{"compound": "cobalt platinum silicide (CoPt2Si6)", "space_group": "P-3m1", "method": "PET-OMat-S (machine-learned potential)", "cell volume (9 atoms) [Å³]": 135.8}
{"compound": "titanium nitride (Ti2N)", "space_group": "Pbcn", "method": "DFT-PBEsol", "cell volume [Å³]": 143.5, "number of atoms in the cell": 12}
{"compound": "AlInSSe", "space_group": "Cm", "method": "DFT-r2SCAN", "cell volume (16 atoms) [Å³]": 440.3}
{"compound": "sodium copper antimonide (NaCu2Sb2)", "space_group": "P4/nmm", "method": "r²SCAN+rVV10", "cell volume [Å³]": 210.8, "number of atoms in the cell": 10}
{"compound": "cadmium mercury zinc telluride (Cd2HgZnTe4)", "space_group": "Pm", "method": "DFT-PBEsol", "cell volume (8 atoms) [Å³]": 260.7}
{"compound": "rock-salt BrRb", "space_group": "Fm-3m", "method": "SevenNet-l3i5 (machine-learned potential)", "cell volume (Z = 4) [Å³]": 349.6}
{"compound": "lutetium tantalum oxide (LuTaO4)", "space_group": "P2/c", "method": "DFT-PBE", "cell volume (12 atoms) [Å³]": 150.9}
{"compound": "titanium tantalum niobium carbide (TiTa2NbC4)", "space_group": "R3m", "method": "PET-OMAD-S (machine-learned potential)", "cell volume (hexagonal axes, 24 atoms) [Å³]": 257.1}
{"compound": "F2IKO2", "space_group": "Pca21", "method": "DFT-HSE06", "cell volume (24 atoms) [Å³]": 438.9}
{"compound": "ferroelectric LiNbO3", "space_group": "R3c", "method": "DFT-r2SCAN", "cell volume (hexagonal axes, Z = 6) [Å³]": 317.4}
{"compound": "YNi4GaAl2", "space_group": "R-3m", "method": "DFT-HSE06", "cell volume (hexagonal axes, 24 atoms) [Å³]": 344.7}
{"compound": "aluminum titanium nitride (AlTi35N40)", "space_group": "P4mm", "method": "DFT-r2SCAN", "cell volume [Å³]": 768.4, "number of atoms in the cell": 76}